{"compound": "Pt6Cu5Si", "space_group": "Cmmm, No. 65", "method": "r²SCAN", "unit cell volume (Z = 2) [Å³]": 322.1}